{"compound": "Fe6Co intermetallic", "space_group": "No. 148", "method": "MACE-MPA-0 (machine-learned potential)", "unit-cell volume (hexagonal axes) [Å³]": 248.4, "number of atoms in the cell": 21}
{"compound": "Pt5Cu3 intermetallic", "space_group": "No. 123", "method": "MACE-MPA-0 (machine-learned potential)", "unit cell volume (Z = 1) [Å³]": 114.4, "volume per atom [Å³]": 14.30}
{"compound": "Ba2IrAl intermetallic", "space_group": "No. 160", "method": "r2SCAN meta-GGA", "unit cell volume (hexagonal axes, Z = 3) [Å³]": 448.4}
{"compound": "ScWOs intermetallic", "space_group": "No. 63", "method": "r2SCAN+rVV10", "cell volume V [Å³]": 413.8, "number of formula units Z": 8}
{"compound": "PtCu3 intermetallic", "space_group": "No. 221", "method": "r2SCAN+rVV10", "cell volume (Z = 1) [Å³]": 49.36}
{"compound": "Cu2ZnCr8TiS16", "space_group": "No. 115", "method": "r2SCAN meta-GGA", "cell volume V (Z = 1) [Å³]": 495.6}
{"compound": "Al6P2SbAs3", "space_group": "No. 8", "method": "PET-OMAD-S (machine-learned potential)", "unit cell volume [Å³]": 550.6, "number of atoms in the cell": 24}
{"compound": "zirconium titanium nitride ZrTi2N3", "space_group": "No. 164", "method": "PET-OMat-S (machine-learned potential)", "conventional cell volume (Z = 1) [Å³]": 62.79, "volume per atom [Å³]": 10.47}
{"compound": "C24H21F2NO3", "space_group": "No. 1", "method": "r2SCAN+rVV10", "volume of the unit cell (Z = 1) [Å³]": 463.1, "volume per atom [Å³]": 9.080}
{"compound": "P4S5", "space_group": "No. 4", "method": "r2SCAN+rVV10", "unit cell volume (18 atoms) [Å³]": 428.4}
{"compound": "CsCu3S2", "space_group": "P-3m1", "method": "r2SCAN+rVV10", "unit-cell volume (Z = 1) [Å³]": 157.3}
{"compound": "Li3La2CeS6", "space_group": "C2/m", "method": "r2SCAN meta-GGA", "conventional cell volume (24 atoms) [Å³]": 553.2}
{"compound": "cobalt nickel silicide CoNi3Si8", "space_group": "No. 65", "method": "optB86b-vdW", "unit cell volume (Z = 2) [Å³]": 313.5}
{"compound": "MgPd3", "space_group": "Fm-3m", "method": "r2SCAN meta-GGA", "unit-cell volume (Z = 4) [Å³]": 245.3}
{"compound": "CaY2O4", "space_group": "I-42d", "method": "r2SCAN meta-GGA", "cell volume V (28 atoms) [Å³]": 349.7}
{"compound": "Li3LaSb2", "space_group": "P-3m1", "method": "PET-MAD-S 1.6+D3(BJ) (machine-learned potential)", "cell volume V (Z = 1) [Å³]": 134.7, "volume per atom [Å³]": 22.45}
{"compound": "C14H12Br2O6Zn", "space_group": "No. 15", "method": "r2SCAN+rVV10", "volume of the unit cell [Å³]": 1509, "number of atoms in the cell": 140, "volume per atom [Å³]": 10.78}
{"compound": "Hf3S2Se2Te2", "space_group": "No. 12", "method": "r2SCAN+D3(BJ)-ATM", "unit cell volume [Å³]": 488.4, "number of formula units Z": 2, "volume per atom [Å³]": 27.13}
{"compound": "ScSbF6", "space_group": "No. 4", "method": "r2SCAN+rVV10", "unit cell volume [Å³]": 241.0, "number of formula units Z": 2}
{"compound": "calcium vanadium carbide Ca4V9C19", "space_group": "No. 65", "method": "r2SCAN meta-GGA", "unit-cell volume [Å³]": 718.7, "number of atoms in the cell": 64}
{"compound": "Nb5Mo intermetallic", "space_group": "No. 65", "method": "HSE06 hybrid DFT", "volume of the unit cell (12 atoms) [Å³]": 208.5}
{"compound": "CuC2N3H2", "space_group": "No. 2", "method": "r2SCAN+rVV10", "cell volume (64 atoms) [Å³]": 640.6}
{"compound": "scandium hafnium arsenide ScHf2As", "space_group": "No. 63", "method": "DFT (PBEsol)", "unit-cell volume (Z = 4) [Å³]": 318.2}
{"compound": "Si2Te3", "space_group": "No. 162", "method": "r2SCAN+rVV10", "unit-cell volume [Å³]": 282.9, "number of atoms in the cell": 10}
{"compound": "tungsten boride W3B4", "space_group": "No. 115", "method": "r2SCAN meta-GGA", "unit cell volume (7 atoms) [Å³]": 67.69}
{"compound": "lithium magnesium neptunium selenide Li2MgNpSe4", "space_group": "No. 10", "method": "r2SCAN meta-GGA", "conventional cell volume (8 atoms) [Å³]": 177.4}
{"compound": "tin carbide Sn2C", "space_group": "No. 225", "method": "WC", "volume of the conventional unit cell (Z = 4) [Å³]": 245.0}
{"compound": "rubidium tin cadmium telluride Rb2SnCd2Te4", "space_group": "No. 12", "method": "PET-OMat-S (machine-learned potential)", "unit cell volume (Z = 2) [Å³]": 683.2}
{"compound": "cesium manganese gold telluride CsMn3AuTe4", "space_group": "No. 46", "method": "r2SCAN+rVV10", "cell volume V (Z = 4) [Å³]": 1219}
{"compound": "Ra2FeGeO6", "space_group": "P21", "method": "r2SCAN meta-GGA", "unit cell volume [Å³]": 361.2, "number of atoms in the cell": 20, "volume per atom [Å³]": 18.06}
{"compound": "Cd7MgS7Se", "space_group": "No. 160", "method": "r2SCAN meta-GGA", "cell volume (hexagonal axes) [Å³]": 1225, "number of atoms in the cell": 48}
{"compound": "Lu3O4Br", "space_group": "No. 123", "method": "DFT (PBEsol)", "unit cell volume [Å³]": 127.7, "number of formula units Z": 1}